{"formula": "Sn3RhMg", "sg": "C2/m, monoclinic", "xc": "DFT (r2SCAN)", "mean Bader basin volume (Mg) [Å³]": 7.2, "mean Bader basin volume (Rh) [Å³]": 25.7, "mean Bader basin volume (Sn) [Å³]": 27.3}